Simulation summary

Ga2AsP (100) [zincblende (110)] covered by GaP (110) was studied in r2SCAN+rVV10, where its work of separation W_sep equals 2.07 J m-2, its minimum interfacial distance equals 2.35 Å and its potential step due to the interface dipole equals 0.0269 eV. BaCdS2 (Pnma, orthorhombic) was studied in r2SCAN+rVV10, where its principal EFG component V_zz at the Ba site equals 4.13 ×10²¹ V/m², its asymmetry parameter η of the Ba EFG tensor equals 0.55, its abs(C_Q) for Ba equals 23.6 MHz, its Ba NQR frequency ν_NQR (highest line) equals 12.4 MHz, its principal EFG component V_zz at the Cd site equals 11.9 ×10²¹ V/m² and its asymmetry parameter η of the Cd EFG tensor equals 0.47. Within r2SCAN, Au4Sn4Y3 (Immm, orthorhombic) is found to have an ω_p of 2.82 eV, a square root of the mean-square Fermi velocity of 6.20 ×10⁵ m/s, a resistivity–mean free path product (ρλ) of 42.0 ×10⁻¹⁶ Ω m², a minimum unscreened plasma frequency of 1.96 eV, a maximum Drude plasma frequency of 3.95 eV and a figure of merit ρλ along the optimal transport axis of 23.7 ×10⁻¹⁶ Ω m². Within r2SCAN+rVV10 with HSE06 band edges, the ScAlO3 (001)/HfS3 (001) interface is found to have a band offset VBM(ScAlO3) − VBM(HfS3) of -0.375 eV and a band offset CBM(ScAlO3) − CBM(HfS3) of 4.22 eV. Within DD-RSH-CAM, Li on Cd's site in Ca9CdO10 (C2/m) (remark: further charges may be stable) is found to have a trap level E_t − E_v (0/-1) of 1.65 eV and a trap depth E_c − E_t (0/-1) of 4.85 eV. Within r2SCAN, Sc2WNi9 (P4/mmm) is found to have a principal EFG component V_zz at the Sc site of -0.08 ×10²¹ V/m², an asymmetry parameter η of the Sc EFG tensor of 0.00, an abs(C_Q) for Sc of 0.410 MHz, a Sc NQR frequency ν_NQR (highest line) of 0.088 MHz, a principal EFG component V_zz at the W site of 2.38 ×10²¹ V/m² and an asymmetry parameter η of the W EFG tensor of 0.00. Within r2SCAN+rVV10, BiO5RbSr2 (P2_1/c, monoclinic) is found to have a B_0 of 50 GPa. Within r2SCAN, Ba4Ca5Sr4 (I4/m, tetragonal) is found to have a 16 component of the elastic stiffness tensor in Voigt notation of -0.1 GPa. Within r2SCAN+rVV10, Br6CsSrY (P-31c, trigonal) is found to have a formation energy relative to the convex hull of 51 meV per atom, a cohesive energy of 3.97 eV per atom and a density ρ of 3.51 g/cm³. Within r2SCAN, N2SiSr (P2_1/c, monoclinic) is found to have a formation energy relative to the convex hull of 0.0 meV per atom, a cohesive energy of 5.40 eV per atom and a density ρ of 4.33 g/cm³. Mn3S3Se2Sn2 (R3m, rhombohedral) (at the lattice parameters of Sn2Cd3S3Se2) was studied in PBEsol, where its net magnetic moment μ equals 1.47 Bohr magnetons per atom. Within r2SCAN+rVV10, Mn3Ga (001) covered by LaPt2 (100) is found to have a work of separation W_sep of 3.61 J m-2, a minimum interfacial distance of 2.64 Å and a work function difference (LaPt2 minus Mn3Ga) of -0.353 eV. Within DD-RSH-CAM, AlAsGa2P2 (I-4m2, tetragonal) (-2.25% biaxial strain parallel to (001), zero out-of-plane strain) is found to have a calculated bandgap energy of 1.93 eV. ordered Sr0.5Ca0.5Y2S4 (R3m, rhombohedral) (at 300 kelvin) was studied in r2SCAN+rVV10, where its lattice contribution to the thermal conductivity along a within one grain of size 100 nm equals 2.4 W m-1 K-1, its single-grain lattice thermal conductivity κ_l (b axis, 100 nm grain) equals 2.4 W m-1 K-1 and its single-grain lattice thermal conductivity κ_l (c axis, 100 nm grain) equals 2.5 W m-1 K-1. Within LDA, AlIn2N6Sc3 (Pm, monoclinic) (remark: doubtful: it includes the strain energy of another functional's geometry) is found to have a formation enthalpy of -1.32 eV per atom. Co4MgSc (111) (F-43m, cubic) (top layer Co, then Sc) was studied in r2SCAN, where its workfunction equals 3.48 eV.